Calculated properties

compound, space group, theory, result
trigonal AlGa2P3, P3m1, HSE06, volume of the conventional unit cell 245.5 Å³; number of formula units Z 2; volume per atom 20.46 Å³
rhombohedral BaF6V, R-3m, AM05, "cell volume (hexagonal axes, 24 atoms) 340.0 Å³"
L12 Pt3Ti, -, LDA, unit cell volume (4 atoms) 57.96 Å³
orthorhombic ordered AlP0.5Sb0.5, Ama2, SevenNet-0 (machine-learned potential), cell volume V (32 atoms) 792.8 Å³
HgNbSe3, Cmcm, r²SCAN+rVV10, unit cell volume 448.4 Å³; number of formula units Z 4
orthorhombic GeO8Sn3, Immm, PET-OMAD-S+D3(BJ) (machine-learned potential), volume of the unit cell 271.9 Å³; number of formula units Z 2
cubic Au2HoIn, Fm-3m, r2SCAN, conventional cell volume 330.4 Å³; number of atoms in the cell 16
orthorhombic calcium dioxide (CaO2), Cmcm, HSE06, cell volume (Z = 4) 171.7 Å³
hexagonal titanium monoaluminide (TiAl), P-6m2, EAM (force field), cell volume V (Z = 1) 35.23 Å³
ThIrGa, P-62m, MACE-MPA-0 (machine-learned potential), unit cell volume (9 atoms) 185.8 Å³; volume per atom 20.65 Å³
orthorhombic potassium tetrabromoindate (KInBr4), Pnna, r²SCAN+rVV10, conventional cell volume (Z = 4) 828.2 Å³; volume per atom 34.51 Å³
trigonal Ba2H6Mg, P-3m1, PET-OMAD-S (machine-learned potential), conventional cell volume 122.0 Å³; number of formula units Z 1; volume per atom 13.56 Å³
cubic Al2OY6, Fm-3m, LAK, conventional cell volume (36 atoms) 904.7 Å³
orthorhombic Cr4FeIr4, Imm2, PBEsol, cell volume V 224.4 Å³; number of formula units Z 2; volume per atom 12.47 Å³
rhombohedral CrZr4, R-3m, HSE06, cell volume (hexagonal axes) 307.8 Å³; number of formula units Z 3; volume per atom 20.52 Å³
tetragonal stannic sulfide (SnS2), I4/mcm, PET-OMat-S (machine-learned potential), conventional cell volume (12 atoms) 276.3 Å³; volume per atom 23.02 Å³
trigonal CdOTe5Zn5, P3m1, r²SCAN+D3(BJ), cell volume (12 atoms) 315.6 Å³
tetragonal B2CoFe2, P4/mbm, r2SCAN, unit cell volume 86.70 Å³; number of formula units Z 2
B4 magnesium monosulfide, -, LDA, conventional cell volume 87.31 Å³; number of atoms in the cell 4
monoclinic ordered CuIn0.5Ga0.5O2, P2/m, PET-OMAD-S (machine-learned potential), cell volume V (8 atoms) 97.99 Å³
monoclinic CaI2O6, C2/c, r2SCAN, unit cell volume 566.9 Å³; number of atoms in the cell 36; volume per atom 15.75 Å³
Li2SnO3, Cmmm, rigid-ion Morse (force field), volume of the conventional unit cell 125.3 Å³; number of formula units Z 2
tetragonal Ba2Br2MgS2, I4/mmm, PBEsol, unit cell volume (14 atoms) 396.4 Å³
RuRh2CoAl4, R-3m, PBEsol, "volume of the conventional unit cell (hexagonal axes, Z = 3) 304.5 Å³"